AgAlO2 (P63/mmc) / MS-PBEl / calculated band gap E_g 1.6 eV [experimental value: AgAlO2 (orthorhombic β, Pna21): band gap = 2.95 eV]
Sr₂Cd₁₅Sn₂ (R3̄m) / r²SCAN / calculated band gap E_g 0.0 eV
Hf2NiGe2 (C2/m) / HSE06 / calculated band gap E_g 0.0 eV
NbMoSi (Pnma), at 5 GPa / r²SCAN / calculated band gap E_g 0.0 eV
VWGe₂Si₂ (P4mm) / HSE06 / calculated band gap E_g 0.0 eV
CaMgSe₂ (R3m) / vdW-DF-C09 / calculated band gap E_g 2.2 eV
orthorhombic yttrium tungstate (Pbcn) / HSE06 / calculated band gap E_g 6.2 eV
C₂₀H₁₈N₄ (P1̄) / HSE06 / calculated band gap E_g 2.8 eV
VCo₄Ga₃ (I4/mmm) / r²SCAN / calculated band gap E_g 0.0 eV
CdInBiTe (R3m), lattice fixed to that of CdInSbTe / HSE06 / calculated band gap E_g 0.0 eV
Na₂Li₃FeO₄ (Pnnm) / HSE06 / calculated band gap E_g 4.3 eV
TlCuFeBr5 (C2/c) / r2SCAN+U+rVV10 / calculated band gap E_g 0.4 eV